## amorphous Ni-Ta-Si-Al alloy (20 at.% Ta, 15 at.% Si and 10 at.% Al, balance Ni)
r2SCAN meta-GGA results
remark: a learned potential made the glass
density of states at the Fermi level: 0.57 per eV per atom
noninteracting Sommerfeld coefficient: 1.6 ×10⁻⁴ k_B/K per atom

## amorphous TiCu alloy
r2SCAN meta-GGA results
remark: a learned potential made the glass
density of states at the Fermi level: 0.89 per eV per atom
noninteracting Sommerfeld coefficient: 2.5 ×10⁻⁴ k_B/K per atom

## a-Zr-N (33 at.% N, balance Zr)
r2SCAN meta-GGA results
remark: a learned potential made the glass; some cells are partly ordered
density of states at the Fermi level: 0.58 per eV per atom
noninteracting Sommerfeld coefficient: 1.7 ×10⁻⁴ k_B/K per atom

## amorphous Mg70Cu28.5Au1.5
r2SCAN meta-GGA results
remark: a learned potential made the glass
density of states at the Fermi level: 0.27 per eV per atom
noninteracting Sommerfeld coefficient: 0.77 ×10⁻⁴ k_B/K per atom

## amorphous Zr₃Mo alloy
r2SCAN meta-GGA results
remark: a learned potential made the glass
density of states at the Fermi level: 1.1 per eV per atom
noninteracting Sommerfeld coefficient: 3.0 ×10⁻⁴ k_B/K per atom

## amorphous Ti-Zr-Al alloy (27 at.% Zr and 26 at.% Al, balance Ti)
r2SCAN meta-GGA results
remark: a learned potential made the glass; some cells are partly ordered
density of states at the Fermi level: 1 per eV per atom
noninteracting Sommerfeld coefficient: 2.9 ×10⁻⁴ k_B/K per atom

## amorphous W-Y alloy (31 at.% Y, balance W)
r2SCAN meta-GGA results
remark: a learned potential made the glass
density of states at the Fermi level: 0.86 per eV per atom
noninteracting Sommerfeld coefficient: 2.4 ×10⁻⁴ k_B/K per atom

## amorphous W67B33
r2SCAN meta-GGA results
remark: a learned potential made the glass
density of states at the Fermi level: 0.43 per eV per atom
noninteracting Sommerfeld coefficient: 1.2 ×10⁻⁴ k_B/K per atom

## amorphous Cu61Si39
r2SCAN meta-GGA results
remark: a learned potential made the glass; some cells are partly ordered
density of states at the Fermi level: 0.26 per eV per atom
noninteracting Sommerfeld coefficient: 0.73 ×10⁻⁴ k_B/K per atom

## amorphous W-Mo-Ta alloy (33 at.% Mo and 8 at.% Ta, balance W)
r2SCAN meta-GGA results
remark: a learned potential made the glass; some cells are partly ordered
density of states at the Fermi level: 0.74 per eV per atom
noninteracting Sommerfeld coefficient: 2.0 ×10⁻⁴ k_B/K per atom

## amorphous W75Hf11Ni8Si6
r2SCAN meta-GGA results
remark: a learned potential made the glass; some cells are partly ordered
density of states at the Fermi level: 0.68 per eV per atom
noninteracting Sommerfeld coefficient: 1.9 ×10⁻⁴ k_B/K per atom

## Sm5Ru2 (space group C2/c)
r2SCAN meta-GGA results
density of states at the Fermi level: 0.79 per eV per atom
unrenormalized Sommerfeld coefficient γ0: 13.02 mJ/(mol K²)
density ρ: 8.32 g/cc

## amorphous W-Si alloy (32 at.% Si, balance W)
r2SCAN meta-GGA results
remark: a learned potential made the glass
density of states at the Fermi level: 0.53 per eV per atom
noninteracting Sommerfeld coefficient: 1.4 ×10⁻⁴ k_B/K per atom

## amorphous Mo74Si26
r2SCAN meta-GGA results
remark: a learned potential made the glass
density of states at the Fermi level: 0.64 per eV per atom
noninteracting Sommerfeld coefficient: 1.8 ×10⁻⁴ k_B/K per atom

## amorphous Zr-Ca-B-P alloy (19 at.% Ca, 7 at.% B and 5 at.% P, balance Zr)
r2SCAN meta-GGA results
remark: a learned potential made the glass; the alloy has partly unmixed
density of states at the Fermi level: 0.97 per eV per atom
noninteracting Sommerfeld coefficient: 2.8 ×10⁻⁴ k_B/K per atom

## amorphous Ni-W-Zr alloy (17 at.% W and 16 at.% Zr, balance Ni)
r2SCAN meta-GGA results
remark: a learned potential made the glass; some cells are partly ordered
density of states at the Fermi level: 0.81 per eV per atom
noninteracting Sommerfeld coefficient: 2.3 ×10⁻⁴ k_B/K per atom